r²SCAN+rVV10 gives CsCaTbCl6 (P312) a conduction-band effective mass of 5.40 m_0.

r²SCAN+rVV10 gives BeRb2Po2 (Ibam) a conduction-band effective mass of 0.19 m_0.

r²SCAN gives BiRhO3 (bismuth rhodium oxide) (R3c) a conduction-band effective mass of 1.10 m_0.

r²SCAN+U+rVV10 predicts that Mn3K2Br2Cl6 (R-3m) has a conduction-band effective mass of 2.70 m_0.

r²SCAN predicts that Rb2SnCl6 (rubidium tin chloride) (Fm-3m) (at the lattice parameters of K2SnCl6) has a conduction-band effective mass of 0.48 m_0.

MVS gives Al6Si5 (R-3c) (+2% uniaxial strain along [0001]) a conduction-band effective mass of 0.48 m_0.

DFT-LDA predicts that Xe (Fm-3m) has a conduction-band effective mass of 0.45 m_0.

r²SCAN gives SrAgP (I41md) a conduction-band effective mass of 0.94 m_0.

r²SCAN predicts that LaEu3V4O16 (lanthanum europium vanadium oxide) (C222) has a conduction-band effective mass of 42.00 m_0.

r²SCAN gives halite (NaCl) ((110) in-plane biaxial strain of +0.75%) a conduction-band effective mass of 0.41 m_0.

mBEEF gives CsInI2 (cesium indium iodide) (R-3m) a conduction-band effective mass of 0.55 m_0.

r²SCAN gives AlLa5Si2O13 (Pm) a conduction-band effective mass of 24.00 m_0.

GGA-PBEsol gives Bi2YInO6 (bismuth yttrium indium oxide) (Pc) ((001) in-plane biaxial strain of -1.2%) a conduction-band effective mass of 1.35 m_0.

DFT-LDA gives Ga4AlP5 (R3m) (+2.4% biaxial strain in the (0001) plane, other dimensions held) a conduction-band effective mass of 0.10 m_0.

rev-vdW-DF2 predicts that SrCaBi4O8 (strontium calcium bismuth oxide) (Cm) has a conduction-band effective mass of 0.47 m_0.

r²SCAN+U gives AlV3O6 (aluminum vanadium oxide) (C2) a conduction-band effective mass of 13.00 m_0.

r²SCAN+rVV10 gives K4VS4 (potassium vanadium sulfide) (P4_2/nmc) a conduction-band effective mass of 6.60 m_0.

r²SCAN+rVV10 predicts that SnAl2OCl6 (P2_1/c) has a conduction-band effective mass of 4.20 m_0.